First-principles data

Formula, Space group, System, Theory, Remark, Result, experiment
Hg3BrF, Imm2, -, r2SCAN+rVV10, -, mean atoms-in-molecules (AIM) basin volume for Hg 29.4 Å³; mean atoms-in-molecules (AIM) basin volume for Br 31.0 Å³; mean atoms-in-molecules (AIM) basin volume for F 13.9 Å³, -
SnGeSe4, C2/m, +1.5% biaxial strain in the (100) plane, BEEF-vdW, -, frequency of the lowest Γ-point optical mode (negative values denote imaginary frequencies) 62.39 cm⁻¹, -
CsAlF4·2H2O, C2/c, temperature: 300 K, r²SCAN, -, frequency at 50% cumulative lattice thermal conductivity for 100 nm grains 49 cm⁻¹; frequency at 90% cumulative lattice thermal conductivity for 100 nm grains 357 cm⁻¹, -
rhombohedral Ba2NF(10-14) covered by orthorhombic NdRhO3(001), -, -, r2SCAN+rVV10 with HSE06 band edges, 4f levels left out, valence band offset of NdRhO3 with respect to Ba2NF -0.599 eV; conduction band offset of NdRhO3 with respect to Ba2NF -0.175 eV, -
θ-copper dialuminide, I4/mcm, -, r²SCAN, -, Fermi velocity v_F (rms) 1.16 ×10⁶ m/s; logarithmic moment ω_ln of the Eliashberg function 21 meV; Allen–Dynes root-mean-square phonon frequency ω_2 26 meV; EPC constant λ × second moment of the phonon energy ⟨ω²⟩ 280 meV²; phonon energy at which the cumulative electron-phonon coupling λ(ω) reaches half its total 25 meV; maximum phonon energy 41 meV, -
Pb3Bi2Po2S4, R-3m, -, r2SCAN+rVV10, -, heat of formation -0.48 eV/atom, -
Gd(SeO3)Cl, Pnma, -, "an estimate of Ce³⁺'s light (r2SCAN+U ΔSCF and a learned potential's force constants, scaled to measurement)", -, predicted energy of the 5d–4f luminescence of Ce³⁺ 3.49 eV, -
Ag2CdGeS3Te, P1, -, PET-OMAD-S (machine-learned potential), -, K_0 42 GPa, -
C4H8Cl2NpO3, C2/c, -, r2SCAN+rVV10 and HSE06, -, electronic contribution to the dielectric constant 2.82; ε_ionic 2.49; refractive index n 1.68; birefringence 0.190; reflectivity below the band gap 0.064; electronic polarizability 19.2 Å³ per formula unit, -
Sb5O7I, P-62c, -, r2SCAN+rVV10 shifted to the HSE06 gap, -, long-wavelength refractive index 2.21; electronic contribution to the dielectric constant 4.86; n at 589 nm 2.31; birefringence Δn at long wavelengths 0.006; birefringence at a wavelength of 589 nm 0.009; Abbe coefficient 16, "Sb5O7I (2MA (beta), Pc): size of the birefringence = 0.035 (at 632.8 nm, 298 K, in the a-c plane); Sb5O7I (2MC (alpha), P21/c): refractive index = 2.3 (n2, second main vibration direction in the a-c plane)"
ordered SnSe0.5Te0.5, Pmn21, -, HSE, -, theoretical minimum direct band gap 1.178 eV, -
U, Cmcm, -, r²SCAN, -, unscreened free-carrier plasma energy ħω_p 5.74 eV; minimum unscreened plasma energy over polarizations 5.55 eV; position of the lowest plasmon resonance 14.91 eV; localised surface plasmon Q factor (−ε_1/ε_2) for 633 nm light 0.15; solar absorptance α_s (opaque) 29 %; visible transmittance T_vis at a film thickness of 10 nm 8 %, -
K2UPuTe4, P2/m, -, r2SCAN+rVV10, -, volume per atom 36.6 Å³ per atom, -
In2SiTe, I-42d, -, r²SCAN, -, net magnetization 0.00 μB/atom, -
PtZnGa, Cm, -, r²SCAN, -, interband ε_2 at 3 eV 6.3; interband ε_2 at 5 eV 5.3, -
ScHfRuGa, P4mm, -, r²SCAN, -, interband ε_2 at 0.5 eV 19; interband ε_2 at 0.75 eV 21; interband ε_2 at 1 eV 24; interband ε_2 at 1.25 eV 28; interband ε_2 at 1.5 eV 33; interband ε_2 at 2 eV 25, -
ordered Mg0.8Hg0.2Se, I-4m2, -, DD-r2SCANH with spin-orbit coupling, -, lowest direct band-to-band transition energy minus band gap in DD-r2SCANH 0.00 eV, -
FeCo2Ni, I-4m2, -, r²SCAN, -, intraband plasma frequency 6.70 eV; root-mean-square Fermi velocity 5.28 ×10⁵ m/s; interconnect figure of merit ρλ 7.36 ×10⁻¹⁶ Ω m²; lowest plasma frequency ω_p 6.54 eV; Drude plasma energy (maximum over directions) 6.78 eV; product of resistivity and electron mean free path along the most favourable axis 6.81 ×10⁻¹⁶ Ω m², -
Sc8C2N3, C2/m, -, r²SCAN, -, heat of formation -1.26 eV/atom, -
thulium(III) formate, R3m, electron transport, r2SCAN + spin-orbit coupling, -, "S (600 K, doping 1e+18 cm⁻³) -678 uV/K; S (600 K, doping 1e+19 cm⁻³) -480 uV/K; S (600 K, doping 1e+20 cm⁻³) -285 uV/K; S (600 K, doping 1e+21 cm⁻³) -116 uV/K", -
delafossite AgRhO2, -, free holes, r2SCAN + spin-orbit coupling, "The undoped crystal's own electrons and holes change the coefficient by 10 μV/K or more up to 10¹⁸ per cm³ at 600 K and up to 10¹⁹ at 900 K, and the second set's often at heavier doping and lower temperature too. Those values, of which some even have their sign reversed, hang on the gap, and on giving electrons and holes the same relaxation time. r2SCAN usually makes a gap too narrow. HSE06 gives these bands a gap of 2.12 eV", maximum PF/τ at 300 K 37 ×10¹⁰ W/(m K² s); maximum PF/τ at 600 K 67 ×10¹⁰ W/(m K² s); maximum PF/τ at 900 K 80 ×10¹⁰ W/(m K² s), -
LaNiO4, P-1, uniaxially strained by -1% along [001], HSE, -, net magnetization 0.17 μB/atom, -
TaNi5, Cmmm, -, "r2SCAN, for the best-conducting or the mean polarisation", above a zero of ε1 at 0.74 eV that is too damped to count, lowest plasmon energy for the most conductive or the average polarisation 14.20 eV, -
Ni2AlSi2, P-3m1, -, r²SCAN, -, frequency of the lowest Γ-point optical mode (negative values denote imaginary frequencies) 101.5 cm⁻¹, -
Tl2Ni3PdSe6, P-3m1, -, r²SCAN, -, heat of formation -0.40 eV/atom, -
Mg2Sn2Se3Te, Cm, -2% biaxial strain in the (100) plane, r²SCAN, doubtful, average ε_∞ 14.86; static refractive index n(0) averaged over directions 3.854, -
Y5Fe2B6, R-3m, -, r²SCAN, -, ρ × λ (worst axis) 78.4 ×10⁻¹⁶ Ω m², -
Lu17Al15O48, P-1, -, HSEsol, -, heat of formation -3.55 eV/atom, -
MgMnInO4, P4122, temperature: 600 K, r2SCAN+U, -, third-order anharmonic force in classically sampled thermal configurations as a percent of the harmonic force 23; percentage contribution of four-phonon processes to the scattering of heat-carrying phonons 6; percent of lattice heat conduction due to interband phonon tunneling 14, -
Zn3BeS4, R3m, -, Boltzmann equation in r2SCAN+rVV10, -, "coherence fraction κ_C/(κ_P + κ_C) at 300 K from r2SCAN BTE calculations 1.70 %; ratio of κ_L in the most conductive direction to that in the least conductive at 300 K (Boltzmann transport, r²SCAN) 1.18; 300 K lattice thermal conductivity (LTC) in the lowest-κ direction from r2SCAN Boltzmann transport calculations 18.02 W/m-K; mean relative spectral width of the phonon modes at 300 K from Boltzmann transport theory at the r²SCAN level 0.99 %; average κ_L at 300 K (BTE, r2SCAN) 20.17 W/m-K", -
Sr5PbSe6, C2/m, -, r2SCAN+rVV10, -, conduction-band effective mass at 2° from [10−1] 0.44 mₑ; electron effective mass perpendicular to that direction 0.41 mₑ, -
CaPd6Si4, P-6m2, -, r²SCAN, -, DOS at E_F 0.28 per eV per atom, -